Simulation summary

With r2SCAN with HSE06 band edges, we obtain for Nb<sub>2</sub>O<sub>15</sub>P<sub>4</sub> (P2<sub>1</sub>) (remark: only lower bounds) a p-type pinning energy E<sub>pin</sub>(p) − E<sub>VBM</sub> of 2.06 eV and a depth of the n-type pinning level below E<sub>C</sub> of 0.35 eV. Calculations on FO<sub>4</sub>Rb<sub>3</sub>Te (P-43m) with r²SCAN yield a K/μ of 2.50, a longitudinal speed of sound of 3.34 km/s, a shear-wave speed c<sub>s</sub> of 1.70 km/s, an average sound speed v<sub>avg</sub> of 1.91 km/s, a Debye characteristic temperature of 200 K and a theoretical minimum κ<sub>L</sub> of 0.47 W/(m·K). Calculations on MnN<sub>3</sub>Sr<sub>3</sub> (P6<sub>3</sub>/m) with r²SCAN yield an average Sr Bader charge of 1.39 e, an average Mn Bader charge of 0.86 e and an average N Bader charge of -1.65 e. With r²SCAN, we obtain for Ca<sub>2</sub>HoO<sub>6</sub>Ta (P2<sub>1</sub>/c) (at 300 K) a median mean free path Λ of thermal energy carriers of 23 nm, a median speed of heat-carrying phonons of 2.9 km/s and a τ<sub>median</sub> of heat-conducting phonons of 7.1 ps.